Computed values

With DFT (r2SCAN), we obtain for Na migration by the interstitial mechanism in SiGe (ordered zinc-blende, charge +1) a migration barrier (in all three dimensions) of 1.10 eV.
Calculations on Cl migration by the interstitial mechanism in ZrSiO4 (zircon-type, charge -1) with hybrid DFT (HSE06) (remark: In r2SCAN a form with the displaced host atom further from the guest, or the host further rearranged, lies up to 0.5 eV below the lowest compact form; this method missed its lab check) yield a migration barrier (along [0 0 1]) of 0.07 eV.
With RPA+ on HSE06's orbitals, we obtain for Hf migration by the interstitial mechanism in AlN (wurtzite, charge +4) (remark: In r2SCAN a form with the displaced host atom further from the guest, or the host further rearranged, lies up to 0.6 eV below the lowest compact form; this method missed its lab check) a migration barrier (within the (0 0 1) plane) of 1.78 eV.
Calculations on Va_B migration in AlB2-type B2Nb (P6/mmm) (path: the easiest) with r2SCAN on a learned potential's paths yield a migration barrier of 1.47 eV.